Computed values

Within r2SCAN + SOC, electrons as charge carriers in ordered CuIn0.5Al0.5Se1.5S0.5 (space group P1) (remark: The undoped crystal's own electrons and holes change the coefficient by 10 μV/K or more up to 10¹⁸ per cm³ at 900 K, and the second set's often at heavier doping and lower temperature too. Those values hang on the gap, and on giving electrons and holes the same relaxation time. r2SCAN usually makes a gap too narrow. HSE06 gives these bands a gap of 1.55 eV) is found to have a (S²σ/τ)_max at T = 900 K subject to abs(S) ≥ 100 μV/K of 7.0 ×10¹⁰ W/(m K² s).